DFT results

r2SCAN meta-GGA predicts that orthorhombic UAu2Al (No. 62) has a largest spin moment within a sphere of 2.56 μB, a mean spin splitting in the top 1 eV of filled states of 0.028 eV, a mean spin splitting in the bottom 1 eV of empty states of 0.053 eV and a best other order less best altermagnet of 7.3 meV per magnetic atom.
AMSET without the carriers' screening of phonons (r2SCAN's bands fitted to HSE06's, with spin-orbit coupling) predicts that chalcopyrite silver gallium ditelluride (temperature: 600, bands: hse06, carriers: electrons, doping: 19) has a share of polar phonons in the pure crystal's scattering of electrons at 600 K of 90 %, a rate at which polar phonons scatter electrons in the pure crystal at 600 K of 24.6 per ps, a conductivity with 10¹⁹ electrons per cm³ at 600 K by AMSET of 436 S/cm and a Seebeck coefficient with 10¹⁹ electrons per cm³ at 600 K by AMSET of -126 μV/K.
r2SCAN with spin–orbit coupling gives orthorhombic SrSnS3 (No. 62) (remark: The undoped crystal's own electrons and holes change the coefficient by 10 μV/K or more up to 10¹⁸ per cm³ at 900 K, and the second set's often at heavier doping and lower temperature too. Those values hang on the gap, and on giving electrons and holes the same relaxation time. r2SCAN usually makes a gap too narrow. HSE06 gives these bands a gap of 1.61 eV) a undoped Seebeck coefficient (a, 600 K) of 535 μV/K, a undoped Seebeck coefficient (a, 900 K) of 397 μV/K, a undoped Seebeck coefficient (b, 600 K) of -407 μV/K, a undoped Seebeck coefficient (b, 900 K) of -321 μV/K, a undoped Seebeck coefficient (c, 600 K) of -998 μV/K and a undoped Seebeck coefficient (c, 900 K) of -670 μV/K.
r2SCAN+SOC gives orthorhombic Ir5RhAl6(010) (No. 65) (19.0 Å thick film) a work function of 5.1 eV.
r2SCAN+rVV10 with HSE06 band edges predicts that a K_Ba center in orthorhombic BaAg2GeSe4 (No. 23) (at the defect's most favorable μ limit) (remark: Its formation energy is below zero at every Fermi level, so either the crystal takes up this defect in bulk, or a competing phase that would limit it isn't listed) has a formation energy with Fermi level at valence band top (charge 0) of -0.44 eV and a formation energy with Fermi level at valence band top (charge -1) of -0.40 eV.
r2SCAN meta-GGA gives orthorhombic Nb3W3Mo2 (No. 71) a reflectance (450 nm) of 56 %, a reflectance (550 nm) of 56 %, a reflectance (633 nm) of 59 % and a reflectance (650 nm) of 61 %.
r2SCAN meta-GGA predicts that monoclinic CsHIBr (No. 6) has a r2SCAN gap without the coupling of 4.56 eV.
r2SCAN meta-GGA predicts that orthorhombic NbFeCo (No. 74) has an elastic constant (C44) of 108 GPa, an elastic constant (C55) of 94.4 GPa and an elastic constant (C66) of 76.2 GPa.
r2SCAN+rVV10 with HSE06 band edges predicts that a V_Br center in monoclinic LaSbS2Br2 (No. 14) (Wyckoff position 4e (0.42, 0.12, 0.37), at the chemical potential limit most favorable to the defect) (remark: further charges may be stable) has a formation energy with Fermi level at valence band top (charge +1) of -0.47 eV, a formation energy with Fermi level at valence band top (charge 0) of 1.74 eV and a formation energy with Fermi level at valence band top (charge -1) of 4.09 eV.
r2SCAN meta-GGA predicts that UMn2Si2 (I4/mmm) has a mean Bader charge (U) of 1.46 e, a mean Bader charge (Mn) of 0.26 e and a mean Bader charge (Si) of -0.98 e.
r2SCAN+rVV10 gives monoclinic CoPtTe4 (No. 12) a resistivity times mean free path along worst axis of 38.1 ×10⁻¹⁶ Ω m².
r2SCAN meta-GGA predicts that the (10-11) surface of delafossite CuRhO2 (R-3m) has a surface energy of 1.7 J/m².
r2SCAN meta-GGA predicts that tetragonal ordered AlP0.5As0.25Sb0.25 (No. 82) has a transverse speed of sound in a polycrystal of 3.677 km/s and an elastic Debye temperature of 427.3 K.
HSE06 hybrid DFT gives rhombohedral BaZrAs2 (No. 160) a theoretical band gap of 0.0 eV.
DFT (PBEsol) gives orthorhombic Co2Pd3Fe (No. 25) (-1% axial strain in the [001] direction) a volume of 13 Å³ per atom.
HSE06+BSE predicts that PSF3 (Pmn21) (at 8 GPa) has a binding energy of the lowest direct exciton of 1.812 eV, an energy of the lowest bright exciton of 4.552 eV and a refractive index at 589 nm with excitons of 1.762.